Simulation summary

DFT-r2SCAN run on GaGe2Si4As (R3m, rhombohedral) finished: total magnetic moment per formula unit = 0.00 μB
M06-SX run on VPt4S3Se7 (P3m1, trigonal) (remark: another spin order may be lower) finished: total magnetic moment per formula unit = 1.03 μB
DFT-r2SCAN run on YCuSb (P-6m2) finished: total magnetic moment per formula unit = 0.00 μB
r2SCAN+rVV10 run on Cs2LiIrCl6 (P-3m1, trigonal) finished: total magnetic moment per formula unit = 0.00 μB